Computed values

Formula, Symmetry, Theory, Result
hexagonal BaNi2Rh3, "P6/mmm, hexagonal", PET-OMat-S (machine-learned potential), unit cell volume (6 atoms) 103.4 Å³
Al2Si2O7, Aea2, DFT (r2SCAN), cell volume (44 atoms) 565.8 Å³
monoclinic AlB4N3Sb2, "Cm, monoclinic", r2SCAN+D3(BJ), volume of the conventional unit cell 299.3 Å³; number of formula units Z 2
monoclinic LaLi2Te4Y, "P2/m, monoclinic", PET-MAD-S 1.6 (machine-learned potential), cell volume 240.1 Å³; number of formula units Z 1
Sr5MgS6, C2/m, hybrid DFT (HSE06), unit cell volume 620.1 Å³; number of atoms in the cell 24; volume per atom 25.84 Å³
rhombohedral O3SiZn, "R-3c, rhombohedral", DFT-PBEsol, cell volume (hexagonal axes) 318.1 Å³; number of atoms in the cell 30
tetragonal AsPbPd5, "P4/mmm, tetragonal", PET-MAD-S 1.6 (machine-learned potential), unit cell volume 117.3 Å³; number of atoms in the cell 7; volume per atom 16.76 Å³
cubic AgF6Rb2Sc, "Fm-3m, cubic", DFT (r2SCAN), unit-cell volume (Z = 4) 686.0 Å³
trigonal In6MgNiSr2, "P-3m1, trigonal", DFT (r2SCAN), conventional cell volume 263.6 Å³; number of formula units Z 1
monoclinic CrCsI3, "C2/c, monoclinic", DFT (r2SCAN), unit-cell volume (20 atoms) 821.2 Å³; volume per atom 41.06 Å³
InGa2Sb2As, Imm2, DFT (r2SCAN), unit cell volume (12 atoms) 344.1 Å³; volume per atom 28.67 Å³
cubic Cl6GaW, "F-43m, cubic", PET-MAD-S 1.6 (machine-learned potential), cell volume V 889.9 Å³; number of formula units Z 4; volume per atom 27.81 Å³
Mg2AsBr, R-3m, PET-OMAD-S (machine-learned potential), volume of the conventional unit cell (hexagonal axes) 269.3 Å³; number of formula units Z 3; volume per atom 22.44 Å³
orthorhombic Ni2Sn2Y3, "Immm, orthorhombic", DFT (r2SCAN), volume of the unit cell 327.2 Å³; number of atoms in the cell 14
Nb3RuMo4, P4/mmm, DFT-PBEsol, volume of the unit cell 127.0 Å³; number of formula units Z 1
InGaAl3P5, Imm2, r2SCAN+SOC, volume of the unit cell 428.8 Å³; number of formula units Z 2